## melt-quenched amorphous Si40N40O20 (at.%), Fe interstitial defect, site-averaged
DFT-r2SCAN results
remark: the same calculation in HSE06 failed its lab check in oxides; a learned potential made the glass
ε(2+/+) − Ev: 0.77 eV
ε(+/0) − Ev: 1.75 eV
ε(2+/0) − Ev: 1.26 eV